GW (G0W0 from r²SCAN) predicts that Mg2Ge3O8 in No. 12 has a calculated band gap of 6.3 eV.
r2SCAN gives monoclinic TcO2 (absolute temperature 600 K) a median MFP of heat-carrying phonons of 33 nm, a median group velocity of heat-carrying phonons of 3.9 km s⁻¹ and a median relaxation time of heat-carrying phonons of 6.7 ps.
r2SCAN predicts that PdAu4Sn in C2/m has a 44 component of the elastic stiffness tensor in Voigt notation of 22.0 GPa, a 55 component of the elastic stiffness tensor in Voigt notation of 20.0 GPa, a 66 component of the elastic stiffness tensor in Voigt notation of 22.5 GPa, a 15 component of the elastic stiffness tensor in Voigt notation of -1.7 GPa, a 25 component of the elastic stiffness tensor in Voigt notation of 1.2 GPa and a 35 component of the elastic stiffness tensor in Voigt notation of -22.4 GPa.
r²SCAN+U gives NaMo2(PO4)3 in No. 5 an electron effective mass me* along the b direction of 2.3 m_e, a me* at 3° from the (100) plane normal of 24 m_e and an electron effective mass me* at 3° from c of 47 m_e.
r²SCAN+rVV10 predicts that non-crystalline Te0.36Ge0.27Se0.27S0.1 (remark: a learned potential made the glass) has a volumetric mass density of 4.640 g/cc, a Young modulus of 18.806 GPa, an average atomic coordination of 2.570, an average bond length d_avg of 2.495 Å and a formation energy relative to the pure elements of -0.087 eV atom⁻¹.
HSE06 gives C16H15FN2O4 in No. 2 a calculated Eg (direct) of 4.18 eV and a calculated band-gap energy (incl. SOC) of 4.17 eV.
r2SCAN predicts that LiAg3O2 in Ibam (at 300 K) has a v_median of heat carriers along the axis of smallest κ of 1.0 km s⁻¹ and a median lifetime of heat-carrying phonons along the direction of lowest thermal conductivity of 5.3 ps.
r²SCAN+rVV10 gives PS in No. 14 an E above hull of 0.0 meV atom⁻¹, a cohesive energy (E_coh) of 3.49 eV atom⁻¹ and a ρ_calc of 2.18 g/cc. Experiment gives PS (α, C2/c) a density of 2.26 g/cm³.
r2SCAN gives α-Zn3P2 in P42/nmc (+2.4% uniaxial strain along [001]) an average transverse strain of -0.690 %.
r²SCAN+rVV10 gives Li2(N2H4)(BH4)2 in No. 19 a mh* along a of 10 m_e, an effective hole mass along the crystallographic c axis of 16 m_e and a hole mass along the b-axis of 31 m_e.
r2SCAN predicts that V6NiBi2 in P-62m (on the lattice of Ti6NiBi2) (remark: doubtful) has a magnetic moment of 0.0 μB per atom.
r²SCAN+rVV10 gives Mo3B2(110) on SrCl2(111) (remark: this method failed a lab check: work of separation) a W_sep of 0.895 J/m^2.
r²SCAN shifted to the HSE06 gap gives BaMgAsF in P4/nmm a calculated blueshift of the absorption onset from the bandgap of 0.79 eV, a photon energy at which the direct absorption coefficient reaches 10 μm⁻¹ of 3.52 eV, a direct-transition absorption coefficient α(589 nm) of 0.00 per μm and an ideal solar cell efficiency for a 0.5 μm thick absorber with direct absorption only of 4.7 %.
r²SCAN+U shifted to the HSE06 gap gives NaCoCl4 in P-1 a calculated blueshift of the absorption onset from the bandgap of 0.08 eV, a photon energy at which the direct absorption coefficient reaches 10 μm⁻¹ of 2.47 eV, a direct-transition absorption coefficient α(589 nm) of 0.00 per μm and an ideal solar cell efficiency for a 0.5 μm thick absorber with direct absorption only of 14.3 %.
HSE06 gives F vacancy in Li3AlF6 in Pna21 (site 4a at 0.03 0.1 0.64) a (1+/0) CTL above the VBM of 7.63 eV, a (1+/0) CTL below the CBM of 3.07 eV, a (0/1-) CTL above the VBM of 8.32 eV and a (0/1-) CTL below the CBM of 2.38 eV.
PBEsol predicts that YGaH6 in No. 225 has a bulk modulus B of 45 GPa.